Computed values

NaOH·2H2O [Amm2, No. 38] by r²SCAN+rVV10 => magnetic moment per formula unit 0.00 μB
GaO8V3 [Cm, No. 8] by DFT (LDA) => magnetic moment per formula unit 2.00 μB
Co2GeMn2Si [Pmc2_1, No. 26] by DFT (r2SCAN) => magnetic moment per formula unit 7.99 μB
Ga2PPd6 [P-62m, No. 189] by BEEF-vdW => magnetic moment per formula unit 0.00 μB
cubic perovskite F3KMg by hybrid DFT (HSE06) => magnetic moment per formula unit 0.00 μB
BLaN2 [R-3c, No. 167] by DFT (r2SCAN) => magnetic moment per formula unit 0.00 μB
Fe3Mn [P4/mmm, No. 123] by DFT-PBE (remark: other calculations of this phase find no net moment) => magnetic moment per formula unit 7.13 μB
Nb3CrSe6 [P6322] by DFT-PBE => magnetic moment per formula unit 3.03 μB
MnZn [Pm-3m, No. 221] by HSEsol (remark: other calculations of this phase find no net moment) => magnetic moment per formula unit 3.89 μB
AgCo4Sn [F-43m, No. 216] by DFT (LDA) (remark: another spin order may be lower) => magnetic moment per formula unit 5.54 μB
ZrH3 [Fm-3m] by DFT (r2SCAN) => magnetic moment per formula unit 0.00 μB
CeCsO2 [P4/mmm, No. 123] by rSCAN (remark: another spin order may be lower) => magnetic moment per formula unit 0.90 μB
Cd2GeLi4O8Sn [Pm, No. 6] by HSEsol => magnetic moment per formula unit 0.00 μB
Sb2Tm5 [Cmcm, No. 63] by r²SCAN+rVV10 (remark: 4f moments left out; the magnetic order is undecided) => magnetic moment per formula unit 0.17 μB
Sn2O3 [P21/c] by DFT (r2SCAN) => magnetic moment per formula unit 0.00 μB
CaPb [P4/mmm, No. 123] by r²SCAN+rVV10 => magnetic moment per formula unit 0.00 μB
PdS3SeZr2 [Pm, No. 6] by DFT (r2SCAN) => magnetic moment per formula unit 0.00 μB
O9Sc4Sr3 [R3, No. 146] by DFT (r2SCAN) => magnetic moment per formula unit 0.00 μB
PPdTb [P6_3/mmc, No. 194] by DFT (r2SCAN) (remark: 4f moments left out) => magnetic moment per formula unit 0.00 μB
Ga2CrSbTe3 [R3m] by r²SCAN+rVV10 (remark: the magnetic order is undecided) => magnetic moment per formula unit 3.00 μB
FeO4U [I4_1/amd, No. 141] by r²SCAN+U => magnetic moment per formula unit 0.00 μB
N3Re4Ti [P-6m2, No. 187] by DFT (r2SCAN) => magnetic moment per formula unit 0.00 μB
Ba3Sb3Sc [Cmce, No. 64] by r²SCAN+rVV10 => magnetic moment per formula unit 0.00 μB
N7Sc7Sn [P4/mmm, No. 123] by DFT-PBEsol => magnetic moment per formula unit 0.00 μB
Ba8CuPd2 [C2/m, No. 12] by r²SCAN+rVV10 => magnetic moment per formula unit 0.40 μB
I3Si [R-3, No. 148] by r²SCAN+D4 => magnetic moment per formula unit 0.00 μB
Bi15InO24 [P1, No. 1] by r²SCANh => magnetic moment per formula unit 0.00 μB
Ni3TeO6 [R3] by hybrid DFT (HSE06) (remark: the magnetic order is undecided) => magnetic moment per formula unit 0.00 μB
AlGa12Y4 [Im-3m, No. 229] by DFT (r2SCAN) => magnetic moment per formula unit 0.00 μB
O2Ti [C2/m, No. 12] by r²SCANh => magnetic moment per formula unit 0.00 μB
Mn3Co3AsP2 [P-62m] by PW91 (remark: another spin order may be lower) => magnetic moment per formula unit 9.06 μB
Bi2Te3 [P-3c1, No. 165] by r²SCAN+D4 => magnetic moment per formula unit 0.00 μB